First-principles data

NbPt3 [P4/mmm, No. 123]; PET-OMAD-S (machine-learned potential); GH: 91.61 GPa; VRH Young's modulus: 245.5 GPa; C11: 411.7 GPa; C12: 140.7 GPa; C13: 202.7 GPa; C33: 385.1 GPa
ScWFe [Imma, No. 74]; DFT-r2SCAN; Fermi-level density of states g(EF) in the presence of SOC: 0.72 per eV per atom; E_coh (SOC): 5.35 eV/atom
Zr(PO4)F [C2/c, No. 15], oxygen self-interstitial (O_i); r²SCAN with HSE06 band edges; (0/+) CTL above the VBM: 1.35 eV; (0/+) CTL below the CBM: 4.79 eV; (-/0) CTL above the VBM: 2.39 eV; (-/0) CTL below the CBM: 3.75 eV
MnNi9Zn2 [P4/mmm, No. 123]; DFT-r2SCAN; Fermi-level DOS projected onto Mn 3d orbitals (per eV per Mn atom): 0.39; Fermi-level DOS projected onto Ni 3d orbitals (per eV per Ni atom): 0.68; Fermi-level DOS projected onto Zn 3d orbitals (per eV per Zn atom): 0.025
anatase HfO2 [I4_1/amd, No. 141]; DFT-r2SCAN; electron Fröhlich parameter αe: 1.92; binding energy of the electron polaron: 166 meV; m*_pol (electron): 0.96 m₀; mean polar LO phonon energy: 85 meV
TiC/3C-SiC(100) interface; r²SCAN with HSE06 band edges (remark: this method failed its lab check); electron injection barrier: -0.13 eV; hole injection barrier: 2.35 eV
Sr3Al2O6 [P2_1/c, No. 14]; DFT-HSE06; computed bandgap: 4.7 eV; vs experiment: Sr3Al2O6 (Pa-3): band gap = 6.3 eV
MnP-type IrSi [Pnma]; DFT-r2SCAN; computed bandgap: 0.0 eV
AgZnGaSe3 [Cm, No. 8]; PET-MAD-S 1.6 (machine-learned potential); formation enthalpy: -0.6 eV/atom
orthorhombic Ca2SnO4(010) deposited on tetragonal AgGaSe2(101); r²SCAN+rVV10; separation work: 0.88 J m-2; shortest nearest-neighbor distance across the interface: 2.12 Å; potential step due to the interface dipole: -2.34 eV
ScI2Br [Immm, No. 71]; r²SCAN+rVV10; computed Eg (direct): 1.95 eV; computed Eg^SOC: 1.75 eV
Cs2PaOI5 [I4mm]; r²SCAN+rVV10; hull distance: 46 meV atom⁻¹; cohesive energy per atom: 3.87 eV/atom; ρ: 4.81 g/cm3; E_form (SOC): -1.804 eV/atom
CrHfAs2 [P-3m1, No. 164]; DFT-r2SCAN; unit-cell edge length a: 3.708 Å; unit cell dimension c: 6.210 Å; ρ: 8.541 g/cm3; ⟨dNN⟩: 2.609 Å
MgPtAu2 [I-4m2, No. 119]; DFT-r2SCAN; per-atom electron population of the occupied Pt(5d) states: 9.3; DOS-weighted average of E − EF over occupied Pt 5d states: -2.70 eV; per-atom electron population of the occupied Au(5d) states: 9.8; DOS-weighted average of E − EF over occupied Au 5d states: -4.68 eV
Ta2Fe3Ni [R-3m, No. 166]; DFT-HSE06; average DOS within approximately ±0.4 eV of the Fermi level: 0.668 states/eV per atom; spin polarization ratio near the Fermi energy: 11.58 %; largest local magnetic moment (spin contribution): 3.183 μ_B
BaLu2O4 [Pnma, No. 62], chlorine incorporated on the oxygen sublattice (Cl_O), site 4c at 0.29 0.25 0.85, in the growth that favours it most; r²SCAN with HSE06 band edges (remark: further charges may be stable); defect formation energy at the valence band maximum (q = 0): 3.42 eV
Ta2BP [P63/mmc]; DFT-r2SCAN; computed Eg^SOC: 0.00 eV
YTaO4 [P2_1/c, No. 14], (010) slab, top layer O, then O and YTa; DFT-r2SCAN; tensile surface stress τ averaged over in-plane directions: 1.1 N/m
RbMnCl3 [Pm-3m]; r²SCAN+U; NN Mn–Cl separation: 2.54 Å; NN Rb–Cl separation: 3.59 Å
AgFe(SO4)2 [C2/m, No. 12]; r²SCAN+U; electron density-of-states effective mass: 25 m₀; effective conduction band density of states (300 K): 3.2e+21 cm⁻³; energy of the next same-spin conduction band above the lowest conduction band: 0.05 eV; valence-band hole effective mass: 7.4 m₀; density of states effective mass of holes: 11 m₀; effective density of states at the valence band edge at 300 K: 9.6e+20 cm⁻³
ordered Hf0.5Zr0.5O2 [Pc, No. 7], strontium incorporated on the hafnium sublattice complexed with magnesium incorporated on the hafnium sublattice (Sr_Hf–Mg_Hf), an ordered alloy; DFT-HSE06 (remark: the host may rearrange around Mg_Hf–Sr_Hf(+2); the host may rearrange around Mg_Hf–Sr_Hf(+1)); (+/2+) CTL above the VBM: 0.48 eV; (+/2+) CTL below the CBM: 5.11 eV
YPdAs [Pnma, No. 62], electrons; r²SCAN + spin-orbit coupling (remark: The undoped crystal's own electrons and holes change the coefficient by 10 μV/K or more up to 10¹⁹ per cm³ at 300 K, up to 10²⁰ at 600 K and up to 10²⁰ at 900 K, and the second set's often at heavier doping and lower temperature too. Those values hang on the gap, and on giving electrons and holes the same relaxation time. r2SCAN can close a real gap. HSE06 gives these bands a gap of 0.02 eV); Seebeck coefficient α for a doping density of 1e+18/cm³ at 900 K: -20 μV K⁻¹; Seebeck coefficient α for a doping density of 1e+19/cm³ at 900 K: -26 μV K⁻¹; Seebeck coefficient α for a doping density of 1e+20/cm³ at 900 K: -82 μV K⁻¹; Seebeck coefficient α for a doping density of 1e+21/cm³ at 900 K: -119 μV K⁻¹
W3MoTe6Se2 [P-6m2, No. 187]; r²SCAN+rVV10; NN Mo–Se separation: 2.57 Å; NN W–Te separation: 2.71 Å
SrGaCmO4 [I4mm, No. 107]; DFT-r2SCAN; hull distance: 27 meV atom⁻¹; cohesive energy per atom: 5.72 eV/atom; ρ: 8.62 g/cm3; total moment μ_tot: 0.00 μB per formula unit; E_form (SOC): -2.879 eV/atom
MgHgCd2Se4 [I-42m, No. 121]; DFT-HSE06; lattice thermal conductivity (LTC) along the highest-LTC direction, HSE06-BTE, 300 K: 2.52 W/m·K; relative increase in HSE06 κph at T = 300 K with all elements monoisotopic: 0.9 %
Zn(0001) on BN(0001) (layered boron nitride structure); r²SCAN+rVV10; interfacial distance: 3.52 Å
ordered W0.5Mo0.5Co [Cmmm, No. 65]; MACE-MPA-0 (machine-learned potential); K0: 279 GPa
monolayer W0.25Mo0.75S2 stacked on monolayer WTeSe; r²SCAN+rVV10; interlayer binding energy: 17.70 meV Å⁻²; interlayer distance: 3.469 Å; interface dipole barrier: 0.024 eV
CsLiPuSe3 [Cmcm, No. 63]; r²SCAN+rVV10; electron effective mass along [001]: 2.9 m₀; electron effective mass along the a axis: 8.1 m₀
TiCoGe [P-62m, No. 189], +2.4% biaxial strain in the (0001) plane; DFT-PBEsol; net spin moment: 0.2 μB per atom
V5Ru6Si [P2/m, No. 10]; DFT-r2SCAN; DOS at EF: 0.63 per eV per atom
Li6Pt2O7 [P-1, No. 2]; DFT-r2SCAN; effective electron mass at 14° to the [1−10] direction: 2.7 m₀; conduction-band effective mass at 13° from the c axis: 6.1 m₀; effective electron mass at 26° to the [11−1] direction: 18 m₀